FrNp3O9 (P2/m); r²SCAN; computed band gap with spin-orbit coupling 0.00 eV